First-principles data

At the DFT (r2SCAN) level, Zn$_3$LiNaO$_4$ (space group Cm) shows a net moment per formula unit of 0.00 μB.
According to hybrid DFT (HSE06), CoPt$_3$Fe$_2$ (space group C2/m) (remark: another spin order may be lower) has a net moment per formula unit of 10.52 μB.
At the DFT (r2SCAN) level, Mn$_2$LiSi (space group Fm$\bar{3}$m) shows a net moment per formula unit of 0.00 μB.
At the DFT (r2SCAN) level, TiV2Cr (space group Immm) shows a net moment per formula unit of 0.00 μB.
According to hybrid DFT (HSE06), ZnGeAs2 (space group P-42c) has a net moment per formula unit of 0.00 μB.
According to DD-PBE0, Na2MnSnTe4 (space group P-4) has a net moment per formula unit of 0.00 μB.
According to DFT (r2SCAN), V$_4$CP$_2$ (space group P$\bar{6}$2m) has a net moment per formula unit of 0.23 μB.
According to PBE0, Pb$_7$Li$_8$K$_8$GeF$_{48}$ (space group P312) has a net moment per formula unit of 0.00 μB.